Simulation summary

Compound, Symmetry, Theory, Result
ZrGeO3, "R-3, rhombohedral", HSE06+D3, "cell volume V (hexagonal axes, Z = 6) 453.0 Å³; volume per atom 15.10 Å³"
calcium pyrosulfate (CaS2O7), "P21, monoclinic", DFT (PBE), unit cell volume 353.2 Å³; number of formula units Z 2
YReB2, "Pnma, orthorhombic", r2SCAN meta-GGA, cell volume (Z = 4) 202.1 Å³
Co5Al4Ge, "P4/mmm, tetragonal", r2SCAN meta-GGA, unit-cell volume (Z = 1) 115.0 Å³
vacancy-ordered double perovskite cesium platinum iodide, -, SevenNet-0+D3(BJ) (machine-learned potential), volume of the unit cell 1452 Å³; number of atoms in the cell 36; volume per atom 40.33 Å³
TiNiSi4, R-3m, PET-OMat-S (machine-learned potential), volume of the conventional unit cell (hexagonal axes) 267.2 Å³; number of atoms in the cell 18
cesium tetrachlorocadmate (Cs2CdCl4), "Cmcm, orthorhombic", DFT (PBE), unit-cell volume 1224 Å³; number of formula units Z 4
MgB, "Fmmm, orthorhombic", r2SCAN meta-GGA, unit-cell volume 203.0 Å³; number of formula units Z 8
SrZn2AgGa, "I4mm, tetragonal", DFT (PBEsol), conventional cell volume 204.4 Å³; number of formula units Z 2; volume per atom 20.44 Å³
Hf2As, "P-62m, hexagonal", r2SCAN meta-GGA, cell volume V (9 atoms) 171.4 Å³
Ag2I3, "R-3c, rhombohedral", DFT (PBEsol), "cell volume V (hexagonal axes, Z = 6) 911.8 Å³"
LaPtSn2, "Immm, orthorhombic", r2SCAN meta-GGA, cell volume (32 atoms) 798.7 Å³